Formula	Space group	Functional	Mean Bader charge on scandium atoms [e]	Mean Bader charge on bismuth atoms [e]	Mean Bader charge on tellurium atoms [e]
Bi2Sc3Te	Fddd	r2SCAN+rVV10	1.55	-1.60	-1.43